Computed values

| Compound | Space group | System | Theory | Remark | Formation energy ΔEf with the Fermi level at the center of the bandgap [eV] |
|---|---|---|---|---|---|
| Cd2Si2AsP3 | C2, monoclinic | cerium atom occupying a cadmium lattice site, at the chemical potential limit most favorable to the defect | r²SCAN with HSE06 band edges | - | 1.91 |
| HgMgSe2 | P3m1, trigonal | antisite magnesium on the mercury sublattice, at the chemical potential limit most favorable to the defect | r²SCAN+rVV10 with HSE06 band edges | - | -0.07 |
| In8As7P | F-43m, cubic | carbon atom occupying an arsenic lattice site, under growth conditions most conducive to the defect, on the 4a site at (0, 0, 0) | r²SCAN+rVV10 with HSE06 band edges | - | 2.63 |
| Ba2ScSbO6 | Fm-3m | Sc vacancy, in the growth that favours it most | r²SCAN with HSE06 band edges | further charges may be stable | 0.15 |